Computed values

- Lu5Re2C7 (Cmmm): r2SCAN shortest C–C bond length 1.35 angstrom, shortest Re–C bond length 2.03 angstrom, shortest Lu–C bond length 2.31 angstrom
- Lu5Pt3 (P63/mcm): r2SCAN shortest Lu–Pt bond length 2.86 angstrom
- Ba2VO4 (I4/mmm): r2SCAN+U shortest V–O bond length 1.88 angstrom, shortest Ba–O bond length 2.73 angstrom
- CsTlCaF6 (Imma): r2SCAN shortest Tl–F bond length 2.14 angstrom, shortest Ca–F bond length 2.19 angstrom, shortest Cs–F bond length 2.95 angstrom
- MgPdF4 (Cmmm): r2SCAN shortest Mg–F bond length 1.97 angstrom, shortest Pd–F bond length 2.17 angstrom
- SrCa4Sn15 (P4/mmm): r2SCAN shortest Ca–Sn bond length 3.34 angstrom, shortest Sn–Sn bond length 3.35 angstrom, shortest Sr–Sn bond length 3.37 angstrom
- monocalcium phosphate (CaH4P2O8) (P-1): r2SCAN shortest H–O bond length 0.98 angstrom, shortest P–O bond length 1.50 angstrom, shortest Ca–O bond length 2.37 angstrom
- KSrVCl6 (P-31c): r2SCAN+U+rVV10 shortest V–Cl bond length 2.40 angstrom, shortest Sr–Cl bond length 2.88 angstrom, shortest K–Cl bond length 3.07 angstrom
- Hf2WRu5B2 (P4/mbm): r2SCAN shortest Ru–B bond length 2.22 angstrom, shortest W–Ru bond length 2.63 angstrom, shortest Hf–B bond length 2.70 angstrom
- Li2EuSi (Pmmn): r2SCAN shortest Li–Li bond length 2.63 angstrom, shortest Li–Si bond length 2.68 angstrom, shortest Eu–Si bond length 3.17 angstrom
- Sr2Rh3CuZn4 (P-4m2): r2SCAN shortest Cu–Zn bond length 2.50 angstrom, shortest Rh–Zn bond length 2.50 angstrom, shortest Sr–Rh bond length 3.23 angstrom
- CsNpSnSe3 (P21/m): r2SCAN+rVV10 shortest Sn–Se bond length 2.63 angstrom, shortest Np–Se bond length 2.90 angstrom, shortest Cs–Se bond length 3.59 angstrom
- PdCuAu6 (P4/mmm): r2SCAN shortest Au–Au bond length 2.83 angstrom, shortest Cu–Au bond length 2.83 angstrom, shortest Pd–Au bond length 2.85 angstrom
- KNiFe2Br8 (P1): r2SCAN+U+rVV10 shortest Fe–Br bond length 2.32 angstrom, shortest Ni–Br bond length 2.47 angstrom, shortest K–Br bond length 3.23 angstrom
- BaAu3Sn (I4mm): r2SCAN shortest Au–Sn bond length 2.69 angstrom, shortest Ba–Au bond length 3.53 angstrom
- Ge2SbSe3 (P21/m): r2SCAN+rVV10 shortest Ge–Se bond length 2.45 angstrom, shortest Sb–Se bond length 2.62 angstrom
- K5La4Si4O16F (I-4): r2SCAN shortest Si–O bond length 1.63 angstrom, shortest La–O bond length 2.45 angstrom, shortest K–O bond length 2.60 angstrom, shortest La–F bond length 2.75 angstrom, shortest K–F bond length 2.77 angstrom
- TbBe13 (Fm-3c): r2SCAN shortest Be–Be bond length 2.14 angstrom, shortest Tb–Be bond length 3.00 angstrom
- Ba2Cu3O4F2 (I4/mmm): r2SCAN shortest Cu–O bond length 1.91 angstrom, shortest Cu–F bond length 2.71 angstrom, shortest Ba–O bond length 2.77 angstrom
- Rb2NbI2Cl4 (Fmmm): r2SCAN+rVV10 shortest Nb–Cl bond length 2.37 angstrom, shortest Nb–I bond length 2.83 angstrom, shortest Rb–Cl bond length 3.69 angstrom
- SrCu2 (I4_1/amd): r2SCAN shortest Cu–Cu bond length 2.44 angstrom, shortest Sr–Cu bond length 3.23 angstrom
- Ce2AuP3 (Pnma): r2SCAN shortest P–P bond length 2.18 angstrom, shortest Au–P bond length 2.46 angstrom, shortest Ce–P bond length 2.90 angstrom
- C12H8P8 (P-1): r2SCAN+rVV10 shortest C–H bond length 1.08 angstrom, shortest C–C bond length 1.39 angstrom, shortest C–P bond length 1.82 angstrom, shortest P–P bond length 2.22 angstrom
- Y2GaSbO7 (Imma): r2SCAN shortest Sb–O bond length 1.96 angstrom, shortest Ga–O bond length 1.98 angstrom, shortest Y–O bond length 2.19 angstrom